Simulation summary

| crystal | space group | case | method | remark | result |
|---|---|---|---|---|---|
| Sn3O4 | Pbam | - | HSE06+SOC | - | intrinsic Seebeck coefficient along the c axis at 900 K -464 μV K⁻¹ |
| orthorhombic SrRh2Cu3 | Cmcm | - | DFT-r2SCAN | - | volume 17.4 Å³/atom |
| orthorhombic Mg2Rh2Ge | Immm | - | DFT-r2SCAN | - | real part ε_1 of the complex permittivity for 633 nm light -2.0; ε_2 at 633 nm 10 |
| Nb3Mn7FeIn | P3m1 | - | DFT-r2SCAN | - | density 8.00 g/cm3; E_compound − E_competing phases 43 meV atom⁻¹; cohesive energy 4.09 eV per atom; D(E_F) 0.79 per eV per atom |
| monoclinic K2La2USe6 | C2/m | - | r²SCAN+rVV10 | - | U-site μ_spin magnitude (incl. SOC) 1.86 μB |
| TiAlGe | P4/nmm | - | DFT-r2SCAN | - | resistivity–mean free path product along the worst axis 40.3 ×10⁻¹⁶ Ω m² |
| monoclinic AlRuO4 | P21/c | T = 600 K | DFT-r2SCAN | - | wavenumber below which modes carry 50% of the heat in a polycrystal with 100 nm grains 135 1/cm; wavenumber below which modes carry 90% of the heat in a polycrystal with 100 nm grains 348 1/cm |
| Y6Au5Sn | Cmmm | - | DFT-r2SCAN | - | DOS(E_F) 0.55 per eV per atom |
| monoclinic ZrV2SnSe8 | C2 | isolated sheet, 2 ML | vdW-DF-cx | - | electron work function 5.55 eV |
| Y5Mg13Cu5 | Cmcm | - | DFT-r2SCAN | metallic, and in good metals electrons carry most of the heat | bulk/shear modulus ratio 2.15; longitudinal sound velocity 4.89 km/s; transverse acoustic velocity 2.62 km/s; v_m 2.92 km/s; Debye temperature θ_D 312 K; minimum lattice thermal conductivity 0.72 W/(m·K) |
| monoclinic Rb2Pm2PaSe6 | C2/m | - | r²SCAN+rVV10 | - | electron DOS mass m_de 1.5 m_0; effective conduction band density of states (300 K) 4.4e+19 cm⁻³; ΔE to next CB (same spin) 0.01 eV; exchange splitting between the conduction band minima of the two spin channels 0.08 eV; hole DOS effective mass 12 m_0; N_V (300 K) 1e+21 cm⁻³ |
| thortveitite (Sc2Si2O7) | C2/m | - | DFT-HSE06 | - | E_f -3.33 eV per atom |